When Zr2Zn (I4/mmm) is calculated with PBEsol, the volume of the unit cell (Z = 2) is 116.9 Å³ and the volume per atom is 19.48 Å³.

We ran MACE-MPA-0 (machine-learned potential) on LaCu2 (P6/mmm) and found that its cell volume (3 atoms) is 63.28 Å³.

We ran PBE+U on CaAgVF6 (P-31c) and found that its cell volume is 270.5 Å³, its number of formula units Z is 2 and its volume per atom is 15.03 Å³.

We ran r2SCAN+rVV10 on Ca2Mn2(CN2)N2 (R-3m) and found that its unit cell volume (hexagonal axes, 27 atoms) is 355.1 Å³ and its volume per atom is 13.15 Å³.

When CdZnTe2 (R3m) is calculated with PBE+D4, the unit cell volume (hexagonal axes, 12 atoms) is 380.0 Å³.

When V2AgO6 (P-1) is calculated with PBEsol, the cell volume V (9 atoms) is 119.4 Å³ and the volume per atom is 13.27 Å³.

When rock salt AgBr is calculated with AM05, the unit cell volume is 188.1 Å³, the number of atoms in the cell is 8 and the volume per atom is 23.51 Å³.

When FeTiO3 (C2) is calculated with r2SCAN+U, the cell volume V is 211.4 Å³ and the number of formula units Z is 4.

When Si2SnGe (P4/mmm) is calculated with PBE, the volume of the unit cell is 81.89 Å³ and the number of formula units Z is 1.

When B2Te5 (I4/m) is calculated with LDA, the unit cell volume (14 atoms) is 354.3 Å³.

When W2NbSe6 (Cm) is calculated with rev-vdW-DF2, the unit cell volume is 375.5 Å³ and the number of formula units Z is 2.

When Rh3In5SiTe (Fmm2) is calculated with PBEsol, the conventional cell volume (Z = 8) is 1560 Å³.

When rhombohedral Bi (R-3m) is calculated with r2SCAN, the unit-cell volume (hexagonal axes, 6 atoms) is 219.4 Å³.

When Y3Co2Zn (P4/mmm) is calculated with PET-OMat-S (machine-learned potential), the unit cell volume (6 atoms) is 121.0 Å³.

We ran r2SCAN on ordered Na2MgSe0.5S1.5 (Amm2) and found that its volume of the conventional unit cell is 507.8 Å³ and its number of atoms in the cell is 20.

When LaGaGe (I41md) is calculated with AM05, the unit cell volume (12 atoms) is 270.5 Å³.

We ran PBEsol on ScNbCr4 (F-43m) and found that its volume of the conventional unit cell (24 atoms) is 331.4 Å³.

When Pt2BiTe (R-3m) is calculated with r2SCAN+rVV10, the unit cell volume (hexagonal axes) is 574.3 Å³, the number of atoms in the cell is 24 and the volume per atom is 23.93 Å³.

When RbNa2Pu2O7 (Cmcm) is calculated with r2SCAN, the cell volume V (Z = 4) is 730.6 Å³ and the volume per atom is 15.22 Å³.

We ran r2SCAN+rVV10 on ordered Hg0.5Cd0.5Se (P-4m2) and found that its unit cell volume is 114.8 Å³ and its number of atoms in the cell is 4.

We ran r2SCAN on Li8Sr3Ca3Si4N12 (P2) and found that its unit cell volume is 351.6 Å³ and its number of formula units Z is 1.

When CsRb2CuO2 (I4/mmm) is calculated with HSE06, the cell volume V is 309.5 Å³ and the number of atoms in the cell is 12.

We ran BEEF-vdW on Li2Al2SeS3 (C2) and found that its unit cell volume is 333.5 Å³ and its number of formula units Z is 2.

When Al6P3As2Sb (C2) is calculated with GFN1-xTB (tight binding), the unit cell volume is 525.8 Å³ and the number of formula units Z is 2.